Calculated properties

Within r²SCAN+rVV10, orthorhombic RbAl7O2N6 in No. 36 is found to have a unit-cell volume (Z = 4) of 729.0 Å³.
orthorhombic InSe in No. 58 was studied in WC, where its unit-cell volume equals 206.1 Å³ and its number of atoms in the cell equals 8.
Within r²SCAN, rhombohedral LaSc(BO3)2 in No. 148 is found to have a unit-cell volume (hexagonal axes) of 354.6 Å³, a number of formula units Z of 3 and a volume per atom of 11.82 Å³.
Within PET-OMat-S+D3(BJ) (machine-learned potential), monoclinic InPS2Se2 in No. 5 is found to have a unit-cell volume (Z = 2) of 304.8 Å³.